Simulation summary

We ran HSE06 on Sr₃FeSn₂O₉ (No. 164) and found that its cell volume is 190.4 Å³ and its number of atoms in the cell is 15.
When YbCoIn₂ (No. 63) is calculated with r²SCAN, the cell volume (16 atoms) is 328.2 Å³ and the volume per atom is 20.51 Å³.
When CuAg₃Hg₂Si₂S₈ (No. 1) is calculated with PET-MAD-S 1.6 (machine-learned potential), the cell volume (Z = 1) is 345.3 Å³.
We ran r²SCAN, at 300 K with vibrations on 312 MAX phase Ti₃GeC₂ and found that its cell volume (Z = 2) is 148.7 Å³.
When Ca3Ir2O9 (R-3c) is calculated with r²SCAN, the cell volume (hexagonal axes, Z = 6) is 1002 Å³.
We ran vdW-DF on PbWF₆ (No. 148) and found that its cell volume (hexagonal axes) is 413.0 Å³ and its number of atoms in the cell is 24.
We ran MACE-MPA-0 (machine-learned potential) on PtCuSn₂ (No. 58) and found that its cell volume (Z = 2) is 160.5 Å³ and its volume per atom is 20.07 Å³.
When Cs₃Ag₂Cl₃Br₂ (No. 139) is calculated with PET-OMat-S (machine-learned potential), the cell volume is 769.1 Å³, the number of formula units Z is 2 and the volume per atom is 38.45 Å³.
When HfVNiRh₅ (No. 123) is calculated with PBEsol, the cell volume is 108.8 Å³ and the number of formula units Z is 1.
We ran PBE+D3(BJ) on ordered Cd₀.₅Hg₀.₅Cl₂ (No. 12) and found that its cell volume (12 atoms) is 307.4 Å³.
We ran rVV10 on ScPbAsBr₂ (No. 187) and found that its cell volume (Z = 1) is 189.5 Å³.
When KScIn₂I₅Cl (No. 1) is calculated with r²SCAN, the cell volume (Z = 1) is 423.0 Å³.
We ran r²SCAN on Au₂Ni₂In₂BiSb (No. 6) and found that its cell volume (Z = 1) is 164.8 Å³.
When Zr₂TiAu (No. 123) is calculated with r²SCAN, the cell volume (Z = 1) is 80.15 Å³.
We ran r²SCAN+rVV10 on rubidium calcium chloride (No. 148) and found that its cell volume (hexagonal axes) is 966.6 Å³, its number of atoms in the cell is 30 and its volume per atom is 32.22 Å³.
We ran PET-OMat-S (machine-learned potential) on KNiO₆I (No. 149) and found that its cell volume (9 atoms) is 134.6 Å³.
We ran PET-OMat-S (machine-learned potential) on ScTaRuFe (No. 216) and found that its cell volume is 245.5 Å³, its number of atoms in the cell is 16 and its volume per atom is 15.34 Å³.
When SrCaMoO₅ (No. 14) is calculated with r²SCAN, the cell volume is 516.8 Å³ and the number of atoms in the cell is 32.
When Zr3Al (Pm-3n) is calculated with WC, the cell volume (8 atoms) is 164.4 Å³.
We ran r²SCAN+rVV10 on GaP (P-6m2) and found that its cell volume (4 atoms) is 92.72 Å³.
We ran vdW-DF2 on Re2S3Se (Pm) and found that its cell volume (6 atoms) is 124.1 Å³.
When ScIn3O6 (Ia-3) is calculated with r²SCAN, the cell volume (Z = 8) is 1028 Å³.
We ran MS-PBEl on ZrAl₂Si (No. 139) and found that its cell volume (8 atoms) is 134.7 Å³ and its volume per atom is 16.83 Å³.
We ran PBEsol on RbNa₃Li₄O₄ (No. 6) and found that its cell volume is 147.2 Å³ and its number of formula units Z is 1.
We ran HSE06 on Cs₂SCl₄IBr (No. 107) and found that its cell volume is 624.5 Å³ and its number of formula units Z is 2.
We ran PET-OMAD-S+D3(BJ) (machine-learned potential) on ordered Mg₀.₂₅Cd₀.₇₅Te (No. 115) and found that its cell volume is 261.9 Å³ and its number of atoms in the cell is 8.
We ran optB86b-vdW on bismuth oxide (No. 129) and found that its cell volume (Z = 2) is 157.8 Å³.
When MnCoNi₂ (No. 139) is calculated with PET-OMat-S (machine-learned potential), the cell volume is 90.38 Å³ and the number of atoms in the cell is 8.
We ran r²SCAN on Y₂NiRh (No. 225) and found that its cell volume (16 atoms) is 313.6 Å³ and its volume per atom is 19.60 Å³.
We ran revPBE+D3(BJ) on InAlO₃ (No. 155) and found that its cell volume (hexagonal axes, 30 atoms) is 321.6 Å³.
When TaVCSi (No. 164) is calculated with PET-OMAD-S (machine-learned potential), the cell volume (8 atoms) is 98.41 Å³ and the volume per atom is 12.30 Å³.
We ran r²SCAN on Al2BNP2 (Cm) and found that its cell volume (12 atoms) is 167.3 Å³.